{"compound": "CeGdO6Sc2", "space_group": "P2_1/m, no. 11", "method": "r²SCAN+U", "remark": "the magnetic order is undecided", "total spin moment [μB/formula unit]": 0.00}
{"compound": "Re2Si2V", "space_group": "I4/mmm, no. 139", "method": "r²SCAN", "total spin moment [μB/formula unit]": 0.9}
{"compound": "Co2K2O4Rb", "space_group": "F222, no. 22", "method": "PBE+U", "total spin moment [μB/formula unit]": 0.00}
{"compound": "Ca6H26Mg7", "space_group": "C2/m, no. 12", "method": "r²SCAN", "total spin moment [μB/formula unit]": 0.00}
{"compound": "Ag7F15Zr", "space_group": "Cm, no. 8", "method": "r²SCAN", "remark": "the magnetic order is undecided", "total spin moment [μB/formula unit]": 0.41}
{"compound": "N8Sc4Zr3", "space_group": "R-3m, no. 166", "method": "r²SCAN", "total spin moment [μB/formula unit]": 0.00}
{"compound": "VO2 (vanadium dioxide)", "space_group": "Pbca, no. 61", "method": "BEEF-vdW", "total spin moment [μB/formula unit]": 1.00}
{"compound": "V3Te2Se", "space_group": "Cmcm", "method": "r²SCAN+rVV10", "total spin moment [μB/formula unit]": 0.00}
{"compound": "SrTm2S4", "space_group": "Pnma", "method": "r²SCAN", "remark": "4f moments left out", "total spin moment [μB/formula unit]": 0.00}
{"compound": "CaPtSc", "space_group": "I4/mmm, no. 139", "method": "r²SCAN", "total spin moment [μB/formula unit]": 0.00}
{"compound": "BaCu2TeSe", "space_group": "Pnma", "method": "HSE06+D3", "total spin moment [μB/formula unit]": 0.00}
{"compound": "ilmenite-type GeMnO3", "method": "LDA", "remark": "not the ground state", "total spin moment [μB/formula unit]": 5.00}
{"compound": "GeO6Pb2", "space_group": "P321, no. 150", "method": "r²SCAN", "total spin moment [μB/formula unit]": 0.00}
{"compound": "AuS2Ta14", "space_group": "R-3, no. 148", "method": "r²SCAN", "total spin moment [μB/formula unit]": 0.00}
{"compound": "Co6Ga2V3Zn", "space_group": "Immm, no. 71", "method": "LDA", "remark": "another spin order may be lower", "total spin moment [μB/formula unit]": 4.83}
{"compound": "stannite CuGaSe4Zn2", "space_group": "I-42m, no. 121", "method": "r²SCAN", "total spin moment [μB/formula unit]": 0.00}
{"compound": "Li4O", "space_group": "P2_1/m, no. 11", "method": "r²SCAN", "total spin moment [μB/formula unit]": 0.00}
{"compound": "Nb2SiSn2Zr3", "space_group": "Cmcm, no. 63", "method": "r²SCAN", "total spin moment [μB/formula unit]": 0.00}
{"compound": "ClRhS", "space_group": "F-43m, no. 216", "method": "r²SCAN", "total spin moment [μB/formula unit]": 0.00}
{"compound": "NaLiBa2F6", "space_group": "Fm-3m", "method": "PBEsol", "total spin moment [μB/formula unit]": 0.00}
{"compound": "GdIn3O6", "space_group": "Ibca, no. 73", "method": "r²SCAN", "remark": "the magnetic order is undecided", "total spin moment [μB/formula unit]": 7.0}
{"compound": "AlBCs2S4", "space_group": "C2, no. 5", "method": "r²SCAN+rVV10", "total spin moment [μB/formula unit]": 0.00}
{"compound": "Eu3SnTe5Zn", "space_group": "R3m, no. 160", "method": "vdW-DF2", "remark": "another spin order may be lower", "total spin moment [μB/formula unit]": 20.97}
{"compound": "Co4Ir3Rh", "space_group": "P4mm, no. 99", "method": "r²SCAN", "remark": "another spin order may be lower", "total spin moment [μB/formula unit]": 9.13}
{"compound": "Tb2O2S (terbium oxysulfide)", "space_group": "P-3m1, no. 164", "method": "WC", "remark": "other calculations of this phase find no net moment", "total spin moment [μB/formula unit]": 12.0}
{"compound": "AgAl4CoPt2", "space_group": "Pmmm, no. 47", "method": "r²SCAN", "remark": "another spin order may be lower", "total spin moment [μB/formula unit]": 1.08}
{"compound": "FePd2Ni3", "space_group": "P4mm", "method": "r²SCAN", "remark": "another spin order may be lower", "total spin moment [μB/formula unit]": 5.90}
{"compound": "FeLa2P3Rh4", "space_group": "P-4m2, no. 115", "method": "AM05", "remark": "another spin order may be lower", "total spin moment [μB/formula unit]": 2.95}
{"compound": "MnS2", "space_group": "Pnnm", "method": "PBE", "total spin moment [μB/formula unit]": 0.00}
{"compound": "BiBr4Li", "space_group": "C2/m, no. 12", "method": "r²SCAN+rVV10", "total spin moment [μB/formula unit]": 0.00}
{"compound": "Hf2Co6C", "space_group": "Fm-3m", "method": "PBEsol", "remark": "another spin order may be lower", "total spin moment [μB/formula unit]": 1.83}
{"compound": "Nb5S4Si2", "space_group": "I4/mcm, no. 140", "method": "r²SCAN", "total spin moment [μB/formula unit]": 0.00}